Simulation summary

Within LAK, cubic BAs is found to have an incompressibility of 136 GPa. In experiments on it, the bulk modulus is 142 GPa (cubic, single crystal). Within r²SCAN+rVV10, C8H12HgN2S2 (No. 15) is found to have an incompressibility of 16 GPa. Within DFT (r2SCAN), CuGe (No. 74) is found to have an incompressibility of 106 GPa. Within DFT (r2SCAN), GaPt2Sr2 (No. 71) is found to have an incompressibility of 70 GPa. Ca2ZrTiAs4 (P2/m) was studied in DFT (r2SCAN), where its incompressibility equals 77 GPa. Within DFT (r2SCAN), Sn4Pd5Mg4 (No. 160) is found to have an incompressibility of 95 GPa. Within DFT (r2SCAN), Ho5SiS5 (No. 12) is found to have an incompressibility of 77 GPa. Within r²SCAN+U, Cu3AgNa2O6 (No. 2) is found to have an incompressibility of 84 GPa. Within DFT (r2SCAN), HfAu4Zn3 (P4/mmm) is found to have an incompressibility of 136 GPa. YMnNiGe2 (P4/nmm) was studied in DFT (r2SCAN), where its incompressibility equals 101 GPa. Within DFT (r2SCAN), ErPt3Al5 (Pnma) is found to have an incompressibility of 145 GPa. ZrGeSe3S (No. 36) was studied in r²SCAN+rVV10, where its incompressibility equals 31 GPa. Within DFT (r2SCAN), K3H3F2S2O8 (No. 5) is found to have an incompressibility of 24 GPa. SnSrS3 (No. 148) was studied in r²SCAN+rVV10, where its incompressibility equals 59 GPa. Within r²SCAN+D3(BJ), ordered In0.5Ga0.5Se (No. 156) is found to have an incompressibility of 29 GPa. BaCa2P2O8 (No. 148) was studied in DFT (r2SCAN), where its incompressibility equals 88 GPa. Within r²SCAN+rVV10, Nb2Cu3K3S8 (No. 15) is found to have an incompressibility of 21 GPa. Within DFT (r2SCAN), Rb3NaBe2F8 (P-3m1) is found to have an incompressibility of 37 GPa. C4H7ON (No. 2) was studied in r²SCAN+rVV10, where its incompressibility equals 14 GPa. NiRh2 (No. 71) was studied in DFT (r2SCAN), where its incompressibility equals 264 GPa. ordered SrSe0.75S0.25 (No. 13) was studied in r²SCAN+rVV10, where its incompressibility equals 48 GPa. Within DFT (r2SCAN), Mn2ErGe2 (No. 139) is found to have an incompressibility of 87 GPa. Within DFT (r2SCAN), RuNiYSi2 (No. 119) is found to have an incompressibility of 156 GPa. Within DFT (r2SCAN), Pd2NiSb2 (No. 72) is found to have an incompressibility of 116 GPa.